formula & space group & theory & result \\
\hline
F2 In1 Mo1 O1 & P4/mmm, #123 & DFT-r2SCAN & cell volume V (Z = 1) 73.13 Å³ \\
ferroelectric orthorhombic ZrO₂ & - & PET-OMat-S (machine-learned potential) & cell volume V 139.2 Å³; number of formula units Z 4; volume per atom 11.60 Å³ \\
Al6N5As & R3 & PET-OMAD-S (machine-learned potential) & cell volume V (hexagonal axes) 434.0 Å³; number of formula units Z 3 \\
Cd1 Cu2 O4 & R3m, #160 & DFT (LDA) & cell volume V (hexagonal axes) 457.9 Å³; number of atoms in the cell 42; volume per atom 10.90 Å³ \\
Bi2 Br2 Ca1 & R3̄m, #166 & r2SCAN+rVV10 & cell volume V (hexagonal axes) 537.0 Å³; number of formula units Z 3 \\
rhombohedral LaAlO₃ & R3̄c, #167 & DFT-PBE & cell volume V (hexagonal axes, Z = 6) 334.4 Å³ \\
Pt3 V1 & Pm3̄m, #221 & DFT (LDA) & cell volume V 57.06 Å³; number of atoms in the cell 4 \\
Pb3 Y5 & P6₃/mcm, #193 & LAK & cell volume V (16 atoms) 493.0 Å³ \\